Sr2HfO4 (P42/ncm)
functional: DFT-r2SCAN
ε_inf: 3.76
ε_ion: 16.3
refractive index (RI): 1.94
birefringence: 0.001
optical reflectivity at photon energies below E_g: 0.102
electronic polarisability: 12.2 Å³ per formula unit

K2Zr2O5 (Pnna)
functional: DFT-r2SCAN
convex hull distance ΔE_hull: 13 meV atom⁻¹
crystal binding energy relative to isolated atoms: 6.10 eV per atom
crystal density: 4.10 g/cm3
lab value: density 4.08 g/cm³ (β, single crystal, X-ray density)

Bi2TiO5 (Pnma), electron carriers
functional: r2SCAN with spin–orbit coupling
thermoelectric power at room temperature and a carrier density of 1e+18 cm⁻³: -641 μV/K
thermoelectric power at room temperature and a carrier density of 1e+19 cm⁻³: -443 μV/K
thermoelectric power at room temperature and a carrier density of 1e+20 cm⁻³: -249 μV/K
thermoelectric power at room temperature and a carrier density of 1e+21 cm⁻³: -83 μV/K

YIrF6 (R-3), O incorporated on the F sublattice (OF)
functional: r2SCAN with HSE06 band edges
remark: further charges may be stable
ZPL (h⁺ capture at q = -1): 2.28 eV
lattice relaxation energy for hole capture by the -1 charge state: 0.94 eV
classical barrier for nonradiative hole capture in charge state -1: 0.48 eV
vertical emission energy for radiative hole capture by the -1 state: 1.34 eV

Sc3C2 (R-3m)
functional: r2SCAN+rVV10
cell volume per atom: 16.7 Å³ per atom

In7As5Sb2 (I-4m2), neutral In vacancy (site 3 of 4), 28-atom cell
functional: DFT-HSE06
computed electronic gap between occupied and empty levels: 0.000 eV

Yb3O4Br (Cmcm)
functional: r2SCAN shifted to the HSE06 gap
threshold energy for direct absorption of 1 per micrometer: 4.51 eV
computed offset of the absorption onset above the band gap: 0.00 eV
threshold energy for direct absorption of 10 per micrometer: 4.55 eV
α_direct at λ = 589 nm: 0.00 per μm
ideal solar cell efficiency η (thickness L = 0.5 μm, direct absorption): 0.0 %

MgTiSiO5 (Cc), p-type transport
functional: HSE06 with spin–orbit coupling
thermoelectric power at room temperature and a carrier density of 1e+18 cm⁻³: 773 μV/K
thermoelectric power at room temperature and a carrier density of 1e+19 cm⁻³: 574 μV/K
thermoelectric power at room temperature and a carrier density of 1e+20 cm⁻³: 376 μV/K
thermoelectric power at room temperature and a carrier density of 1e+21 cm⁻³: 182 μV/K